First-principles data

formula, space group, system, method, remark, result
Rh5Pt, P-62m, -, DFT-PBEsol, -, min. optical phonon freq. at Γ (imag. as negative) 131.2 cm-1
D019 TiCo3, P6_3/mmc, -, DFT-r2SCAN, -, dNN(Co–Co) 2.44 Å; nearest-neighbour bond length d(Ti–Co) 2.52 Å
beta-TaON, P21/c, O vacancy, DFT-HSE06, further charges may be stable, charge-state transition level (2+/+) referenced to the VBM 2.35 eV; charge-state transition level (2+/+) under the CBM 0.80 eV; charge-state transition level (+/0) referenced to the VBM 2.68 eV; donor ionization energy (+/0) 0.47 eV
orthorhombic Mg2Ag4Sn, Immm, -, DFT-r2SCAN, -, C11 65.7 GPa; C12 57.0 GPa; C13 66.5 GPa; C22 124 GPa; C23 44.6 GPa; C33 114 GPa